Computed values

[DFT (r2SCAN)] glassy Zr71Ta19Cu10 (at.%) (remark: a learned potential made the glass; some cells are partly ordered): Kubo-Greenwood resistivity at 300 K = 147 μΩ cm